DFT results

With r²SCAN, we obtain for Zr₅AuSb₃ (P6₃/mcm, no. 193) a partial DOS of Zr 4d states at E_F per eV and Zr atom of 0.57, a partial DOS of Au 5d states at E_F per eV and Au atom of 0.096, a partial DOS of Sb 5s states at E_F per eV and Sb atom of 0.009 and a partial DOS of Sb 5p states at E_F per eV and Sb atom of 0.074.
With r2SCAN+U, we obtain for MgFeTeO6 (P312) an energy above the convex hull of 101 meV atom⁻¹, a D_calc of 5.08 g/cm^3 and a ΔE_f with SOC of -1.630 eV atom⁻¹.